Simulation summary

[r2SCAN meta-GGA] Cd3 Se2 Te2 Zn1 (Amm2): unit cell volume = 484.6 Å³, number of formula units Z = 2, volume per atom = 30.29 Å³
[r2SCAN meta-GGA] Mg6Pt2Ga (Immm): unit-cell volume = 707.8 Å³, number of atoms in the cell = 36